DFT results

At the r²SCAN level, PaPt2Al in P63/mmc shows a L* (CIELAB colour) of 72, a redness (a*) of 2 and a b* coordinate in CIELAB colour space of 6.
According to r2SCAN+rVV10, CsCuTiSe3 in P21/m, No. 11 has an electron effective mass of 1.20 m₀.
According to r2SCAN with spin–orbit coupling, Sc2FeAl4Si2 in I4/mmm has a magnetic anisotropy constant K of 0.013 MJ/m³ and a MAE of 0.012 meV per magnetic atom.
According to r2SCAN+rVV10, the Pb4HfS6(01-12) surface in R-3c, No. 167 has a γ_surf of 0.4 J/m2.
At the r2SCAN+rVV10 level, K3Fe2Se4 in Pnma (at 300 K) shows a frequency below which phonons contribute 50% of κ_L of 29 cm^-1 and a frequency below which phonons contribute 90% of κ_L of 100 cm^-1.
According to r²SCAN, dilute-limit Nb incorporation in L10 NiCu in P4/mmm, No. 123 (remark: it replaces Cu; with a chemical potential of 0.0 eV for the replaced atom) has an E_sol relative to the pure solute element of -1.31 eV.
According to r2SCAN+rVV10, TlLaCdSe3 in Cmcm, No. 63 has a Tl 6s electron count per atom (filled states) of 1.9, a normalized first moment of the occupied Tl 6s projected density of states about the VBM of -4.25 eV, a Tl 6p electron count per atom (filled states) of 0.9, a La 5d electron count per atom (filled states) of 1.8, a La 4f electron count per atom (filled states) of 0.2 and a normalized first moment of the occupied La 4f projected density of states about the VBM of -0.96 eV.
According to r²SCAN, Mg6Pt5Cu in P2/m, No. 10 has a mean Bader charge on magnesium atoms of 1.61 e, a mean Bader charge on platinum atoms of -1.81 e and a mean Bader charge on copper atoms of -0.61 e.